Computed values

- α-PbCl2-type MnF₂: r2SCAN+DMFT at 600 K, paramagnetic largest instantaneous local magnetic moment along one axis from DMFT 4.94 μ_B, largest long-time local moment (z component, paramagnetic DMFT) 4.93 μ_B, paramagnetic bandgap Eg calculated with DMFT 6.6 eV [measured: MnF2 (rutile, P42/mnm): band gap 9.0 eV]